First-principles data

## Ni3S2 in R32
optB86b-vdW results
magnetic moment per atom: 0.00 μB/atom

## Ni$_8$CuAu$_3$ in P-6m2, pressure: 1.5 GPa
DFT-PBEsol results
remark: doubtful
magnetic moment per atom: 0.26 μB/atom

## Ti$_2$MoZn in P4/mmm
r²SCAN+rVV10 results
magnetic moment per atom: 0.00 μB/atom

## RbMnH$_3$ in P6$_3$/mmc
DFT (r2SCAN) results
magnetic moment per atom: 0.00 μB/atom

## EuNi9Ge4 in I4/mcm
DFT (r2SCAN) results
magnetic moment per atom: 0.00 μB/atom

## Ti$_6$Cr$_6$Ge$_3$SiSb$_2$ in P2$_1$/m
DFT (r2SCAN) results
magnetic moment per atom: 0.00 μB/atom

## NaTlUF$_6$ in P-31c
r²SCAN+U results
magnetic moment per atom: 0.22 μB/atom

## C6H18Cr2N12 in R-3, at 2 GPa
hybrid DFT (HSE06) results
magnetic moment per atom: 0.16 μB/atom